Computed values

CoFeRhO4 [P4122] by r2SCAN+U → electron DOS effective mass 19 m_0, conduction-band effective DOS at 300 K 2.1e+21 cm⁻³, energy offset of the next same-spin conduction band 0.00 eV, energy separation to the opposite-spin conduction band minimum 0.25 eV, valence-band hole effective mass 3.0 m_0, m*_DOS,h 1.9 m_0
Hg2SnGeAs2P2 [C2] by PET-MAD-S 1.6 (machine-learned potential) → bulk modulus B0 63 GPa
rhombohedral Cl₃IrTe₆ [#167] by r2SCAN shifted to the HSE06 gap+SOC → calculated optical absorption onset relative to Eg 0.43 eV, photon energy hν at the 10 per micron onset of direct absorption 2.18 eV, direct absorption coefficient at 589 nm 5.6 per μm, ideal solar cell efficiency η (thickness L = 0.5 μm, direct absorption) 20.1 %
orthorhombic PdSi₂V₂ [#71], constrained to the Ti₂PdSi₂ lattice by DFT (r2SCAN) (remark: without LO-TO splitting) → maximum zone-center phonon frequency (no LO-TO splitting) 476 cm^-1
ZnBeS2 [F-43m], element: S by GIPAW in r2SCAN-L, on the structure from r2SCAN → mean shift of ³³S -236 ppm, largest span of ³³S's shielding 53 ppm
rhombohedral Cr₃Ga₂Mn₂ [#166] by DFT (r2SCAN) → relative change in magnetic moment per unit volumetric strain, (dM/M)/(dV/V) 0.93, B 92.4 GPa
hexagonal GeLaPd [#187] by DFT (r2SCAN) → maximum ρλ over the transport axes 20.4 ×10⁻¹⁶ Ω m²
P21/m Zn3Mo2O9(001) on F-43m ZnSe(111)A by r2SCAN+rVV10 with HSE06 band edges → ΔEv (film relative to the substrate) -2.14 eV, ΔEc (film relative to the substrate) -0.08 eV
rhombohedral BaGe₂Ni [#166] by DFT (r2SCAN) → calculated electronic band gap 0.0 eV
tetragonal AuInTi₂ [#123] by DFT (r2SCAN) → imaginary dielectric function ε2 (interband only) at 3 eV 11, imaginary dielectric function ε2 (interband only) at 5 eV 16
tetragonal Bi₂O₄Sr [#80] by DFT (r2SCAN) (remark: signs depend on the cell's orientation) → piezoelectric strain tensor component d14 42.1 pC/N, piezoelectric strain tensor component d15 3.6 pC/N, piezoelectric strain tensor component d31 3.7 pC/N, piezoelectric strain tensor component d33 -11.7 pC/N
cubic IrRhSiZn [#216] by r2SCAN+D3(BJ)+SOC → calculated electronic band gap 0.0 eV
trigonal Ag₂Au₇ [#162], Zn_Au center (next to 6 Ag and 6 Au), 1 out of 21 by DFT (r2SCAN) (remark: doubtful) → DOS near EF (about ±0.4 eV) 0.280 states/eV per atom
MnRh4NiGa2 [P4/mmm], Fe substituting for Ni, 1 in 4 by r2SCAN+rVV10 → DOS near EF (about ±0.4 eV) 0.391 states/eV per atom, spin polarization near the Fermi level -22.43 %, net spin magnetisation per cell 29.68 Bohr magnetons, largest on-site spin moment 3.924 Bohr magnetons
tetragonal Al₂Au₄BiSb₂Sn₃ [#121], constrained to the Au₄In₂Sn₃BiSb₂ lattice by hybrid DFT (HSE06) → DOS near EF (about ±0.4 eV) 0.359 states/eV per atom
NpO2F2 [R-3m] by r2SCAN+rVV10 shifted to the HSE06 gap → long-wavelength index of refraction 1.69, high-frequency dielectric constant ε∞ 2.87, refractive index at 589 nm 1.71, long-wavelength refractive-index anisotropy 0.331, birefringence at 589 nm 0.338, Vd 57
tetragonal O₄RhTa [#109] by DFT (r2SCAN) → bulk modulus B0 249 GPa
CsAsH4 [C2] by DFT-PBEsol → cell volume per atom 19 Å³ per atom
orthorhombic AlAs₂Cs₂Na [#72] by r2SCAN+SOC → valence-band spin splitting Δv 0.00 meV, valence-band spin-splitting strength αv 0.00 eV Å, CB spin splitting 0.00 meV, k-linear conduction-band spin-splitting coefficient 0.00 eV Å
trigonal Mg₂N₂Sr [#164], V_Mg center, in the growth regime where the defect forms most readily by r2SCAN with HSE06 band edges → defect formation energy with EF halfway between the VBM and CBM 2.04 eV
PdSeO3 [C2/m], Cl on O's site, site 4i at 0.11 0 0.87, in equilibrium with the phases into which the crystal would decompose by r2SCAN+rVV10 with HSE06 band edges (remark: further charges may be stable) → defect formation energy with EF halfway between the VBM and CBM 1.94 eV
triclinic BiNbO₄, Gd_Bi center (6-fold site), 1 out of 4 by hybrid DFT (HSE06) (remark: doubtful: it includes the strain energy of another functional's geometry) → substitution energy E_sub -6.3 eV
rhombohedral AsSe₃Si [#148] by r2SCAN+rVV10 → energy cost of exfoliation per unit area (ΔE_exf) 14.0 meV/Å², layer exfoliation energy (ΔE_exf) 50 meV per atom, exfoliation energy E_exf referenced to a more stable stacking sequence 15.2 meV/Å², ionisation energy I of the free-standing layer 5.99 eV
monoclinic Cl₄NaOTa [#12], two-dimensional (2D) nanosheet, 1 monolayer by optB88-vdW → energy of cleavage 0.4 J/m2